compound	symmetry	functional	result
Sc2IrCu	Immm, orthorhombic	HSE	unit cell volume (Z = 2) 134.7 Å³
Ag9FeO10	C2/m	r2SCAN+U	unit cell volume (Z = 2) 521.2 Å³
Zr3TiV2C6	P3m1	optPBE-vdW	cell volume V (12 atoms) 135.9 Å³
Mg2CrSeO8	Amm2	PET-OMat-S (machine-learned potential)	unit cell volume (24 atoms) 305.6 Å³
Fe5Zn4	I4/mmm, tetragonal	r²SCAN	unit cell volume 225.2 Å³; number of formula units Z 2
DyInI3Cl	P21/c, monoclinic	r2SCAN+rVV10	conventional cell volume (24 atoms) 929.5 Å³
rock-salt germanium(II) sulfide	Fm-3m, cubic	GGA-PBEsol	conventional cell volume (8 atoms) 151.4 Å³; volume per atom 18.93 Å³
Ba3Ti2ZrO9	Cmmm, orthorhombic	GGA-PBEsol	unit-cell volume 398.4 Å³; number of atoms in the cell 30; volume per atom 13.28 Å³
BaSrY2S5	Cmcm, orthorhombic	r²SCAN	conventional cell volume 956.9 Å³; number of formula units Z 4
Ti3VAl2N2	P3m1, trigonal	r²SCAN	unit cell volume 101.2 Å³; number of formula units Z 1
ScAgMo2O8	P-3m1, trigonal	HSE	cell volume (12 atoms) 191.7 Å³
Ta2WC3	C2/m, monoclinic	PET-OMAD-S (machine-learned potential)	volume of the unit cell (Z = 4) 257.0 Å³
MgRh5	P-62m, hexagonal	AM05	volume of the conventional unit cell 82.72 Å³; number of formula units Z 1
ZnInGaSe3Te	P1, triclinic	SevenNet-l3i5 (machine-learned potential)	unit-cell volume (Z = 1) 201.0 Å³
V11Mn8Al5	C2/m, monoclinic	r²SCAN	conventional cell volume 656.2 Å³; number of atoms in the cell 48
C15 CaAl2	Fd-3m, cubic	GGA-PBE	unit-cell volume (Z = 8) 517.0 Å³; volume per atom 21.54 Å³